{"formula": "BaNi5Ge3", "sg": "Cmcm", "xc": "DFT-r2SCAN", "occupation n_5p per Ba atom": 5.9, "Ba 5p-band center vs. E_F (occupied states) [eV]": -13.20, "occupation n_3d per Ni atom": 8.9, "Ni 3d-band center vs. E_F (occupied states) [eV]": -1.94, "occupation n_4s per Ge atom": 1.5, "Ge 4s-band center vs. E_F (occupied states) [eV]": -9.15}